First-principles data

We ran r2SCAN+U shifted to the HSE06 gap on Nd4V5Si4O22 (space group P-1) and found that its refractive index for 589 nm light polarised at an angle of 31° to the b-axis is 1.70, its refractive index at 589 nm for light polarized at 9° to a is 1.98 and its refractive index at 589 nm for light polarized nearly perpendicular to the ab plane is 2.01.
When monoclinic La2N2S (space group #15) is calculated with r2SCAN meta-GGA, the bulk modulus B is 91 GPa.
We ran DFT (PBEsol) on rhombohedral CsIF6 (cesium hexafluoroiodate(V)) (space group #166) (remark: doubtful) and found that its hole effective mass m_h* harmonically averaged over directions is 3.348 mₑ.
When trigonal NaTlRuF6 (space group #149) is calculated with r2SCAN meta-GGA, the EFG V_zz (Ru) is 25.1 ×10²¹ V/m², the electric field gradient asymmetry η at the ruthenium nucleus is 0.08, the magnitude of e²qQ/h at the Ru site is 279 MHz, the highest nuclear quadrupole resonance frequency of ruthenium is 83.7 MHz, the EFG V_zz (F) is 13.7 ×10²¹ V/m² and the electric field gradient asymmetry η at the fluorine nucleus is 0.33.
We ran DFT (PBEsol) on tetragonal Ga3BN2P2 (space group #115) and found that its minimum optical phonon frequency ω_min at the Γ point (imaginary modes negative) is 114.6 cm⁻¹.
When triclinic LaTiO2N (lanthanum titanium oxynitride) (space group #1) is calculated with r2SCAN meta-GGA, the La 5d electron count per atom (filled states) is 1.2, the centre of gravity of the occupied La 5d states with respect to the top of the valence band is -3.80 eV, the La 4f electron count per atom (filled states) is 0.2, the centre of gravity of the occupied La 4f states with respect to the top of the valence band is -2.68 eV, the Ti 3d electron count per atom (filled states) is 2.0 and the centre of gravity of the occupied Ti 3d states with respect to the top of the valence band is -4.09 eV.
When HgCl2 (space group Pnnm) is calculated with r2SCAN meta-GGA, the volumetric mass density is 5.29 g cm⁻³, the signed distance to the hull of all other phases (positive above) is -88 meV per atom and the E_coh is 1.81 eV/atom. In experiments on HgCl2 (Pnma), the cohesive energy is 529 kJ/mol (enthalpy of atomisation at 298 K). In experiments on HgCl2 (orthorhombic, Pnma), the density is 5.44 g/cm³ (298 K).
We ran PET-OMAD-S+D3(BJ) (machine-learned potential) on tetragonal AgH4MoNSe4 (space group #82) (remark: without LO-TO splitting) and found that its ω_max(Γ) is 3201 cm⁻¹.
When tetragonal WRu8 (space group #139) is calculated with DFT (PBEsol), the volumetric mass density is 13.42 g cm⁻³, the mean nearest-neighbor separation is 2.661 Å, the a-axis lattice constant is 8.053 Å, the c-axis lattice parameter is 3.786 Å and the Ru-site bond length averaged over the 12 nearest neighbours is 2.680 Å.
When CaPtGe (space group Pnma) is calculated with r2SCAN meta-GGA, the absorptive part of the interband relative permittivity at 0.5 eV is 65, the absorptive part of the interband relative permittivity at 0.75 eV is 42, the absorptive part of the interband relative permittivity at 1 eV is 28, the absorptive part of the interband relative permittivity at 1.25 eV is 21, the absorptive part of the interband relative permittivity at 1.5 eV is 16 and the absorptive part of the interband relative permittivity at 2 eV is 9.8.
We ran r2SCAN meta-GGA on the (001) face of orthorhombic Bi2FeSbO8 (space group #65) (terminated by a half layer of FeO2, with Bi beneath) and found that its site-projected magnetic moment of the outermost Fe atoms is 2.76 μ_B.
We ran r2SCAN with HSE06 band edges on a Rb interstitial (Rb_i) in NZP-type rubidium zirconium phosphate (at the chemical potential limit most favorable to the defect) (remark: further charges may be stable) and found that its formation energy at the VBM for charge state +1 is -2.42 eV.
We ran r2SCAN+DMFT at 600 K with a fixed double counting on tetragonal Mo3B2 (space group #127) and found that its percentage of magnetic-ion-derived states at the poorer edge of the DMFT gap E_g, reported as 0 if E_g is zero or set by a wide band is 0.00 %.
We ran r2SCAN+rVV10 on LaY2Se3 (space group Immm) and found that its DOS at E_F is 0.52 per eV per atom.
We ran r2SCAN+U on the (010) face of columbite cobalt niobate (terminated by 6 O, with Co beneath) and found that its site-projected magnetic moment of the outermost Co atoms is 2.52 μ_B.
We ran r2SCAN+rVV10 on Pt3Sn(111) on WO3(010) (monoclinic tungsten trioxide structure) and found that its interfacial spacing d is 2.09 Å.